Calculated properties

At the DFT-r2SCAN level, EuO₄Te (space group P2) shows a ΔHf of -2.0 eV/atom.